DFT results

When Co₆In₂CN (Fm-3m) is calculated with SOGGA, the mean atomic volume is 10.8 Å³/atom.